Task: estimate the r2SCAN result for IrW3Ta4 [Pmmm, no. 47].
Answer: shear modulus μ 109 GPa, tensile modulus 289 GPa, ν 0.32, density 18.3 g/cm³, modulus of hydrostatic compression 268 GPa and universal anisotropy index A^U 0.08

Q: What does r2SCAN give for Sc8C3Se2 [C2/m]?
A: The number of interstitial electrons per formula unit is 0.60.

Q: What does r2SCAN give for BiInIrO6 [P-31c] (at 300 K)?
A: The third-order force as a percentage of the second-order force for classical thermal displacements is 16, the percentage share of four-phonon interactions in the scattering of heat-conducting phonons is 15 and the Wigner coherence term as a percentage of total κ_L is 21.

Task: estimate the r2SCAN+rVV10 result for HgBiAs [Cmcm].
Answer: mean atoms-in-molecules (AIM) basin volume for Hg 26.9 Å3, mean atoms-in-molecules (AIM) basin volume for Bi 27.1 Å3 and mean atoms-in-molecules (AIM) basin volume for As 25.3 Å3